Calculated properties

Cr9C7N2 (space group P-6m2) by DFT (r2SCAN) -> minimum plasma frequency over all directions 3.19 eV, free-carrier plasma frequency along the direction where it is highest 3.31 eV, intraband plasma frequency for a-axis polarisation 3.31 eV, unscreened plasma frequency along b 3.31 eV, plasma frequency ω_p along c 3.19 eV, root-mean-square Fermi speed ⟨v_F²⟩^(1/2) 3.60 10⁵ m/s